[HSE06 with spin–orbit coupling] Te4O9 (R-3), holes: highest power factor over relaxation time (300 K) = 16 ×10¹⁰ W/(m K² s), highest power factor over relaxation time (600 K) = 25 ×10¹⁰ W/(m K² s), highest power factor over relaxation time (900 K) = 28 ×10¹⁰ W/(m K² s)
[r²SCAN] Ca2Pt2Au (C2/c) (remark: metallic, and in good metals electrons carry most of the heat): bulk over shear modulus = 2.83, longitudinal sound speed = 3.46 km/s, transverse sound speed = 1.70 km/s, mean sound speed = 1.91 km/s, Debye temperature = 205 K, minimum lattice thermal conductivity = 0.50 W/(m K)
[strained cells' stresses (r²SCAN+rVV10)] tetragonal MgSb2 (I4_122), temperature: 600, bands: hse06, carriers: holes, doping: 19: longitudinal modulus, as AMSET was given it = 53 GPa
[r²SCAN] monoclinic MnSiB (P2_1/m): electrons per atom (filled shells, Mn 3d) = 6.0, band centre from the Fermi level (filled shells, Mn 3d) = -2.28 eV, electrons per atom (filled shells, Si 3p) = 2.7, band centre from the Fermi level (filled shells, Si 3p) = -5.32 eV, electrons per atom (filled shells, B 2p) = 2.6, band centre from the Fermi level (filled shells, B 2p) = -4.76 eV
[r²SCAN] La13Gd3O24 (C2): gap slope with pressure = 9.8 meV/GPa, calculated gap slope with log volume = -1.21 eV, calculated least direct gap slope with log volume = -0.86 eV, log moment slope with log volume = 0.02, hydrostatic bulk modulus = 122 GPa
[r²SCAN+rVV10] cubic Sn2Sr6NF (Fm-3m): field gradient Vzz (Sr) = -4.42 ×10²¹ V/m², field gradient's asymmetry (Sr) = 0.00, quadrupole coupling size (Sr) = 32.6 MHz, highest NQR line (Sr) = 5.43 MHz, field gradient Vzz (Sn) = 0.00 ×10²¹ V/m², field gradient Vzz (N) = 0.00 ×10²¹ V/m²
[r²SCAN] cubic Mg23Sr6 (Fm-3m): shear modulus = 19.4 GPa, Young's modulus = 47.8 GPa, Poisson ratio = 0.23, density = 2.18 g/cm³, hydrostatic bulk modulus = 29.9 GPa, universal anisotropy index = 0.50
[r²SCAN] tetragonal Ru2EuAs2 (I4/mmm): mean Bader charge (Eu) = 1.40 e, mean Bader charge (Ru) = -0.28 e, mean Bader charge (As) = -0.42 e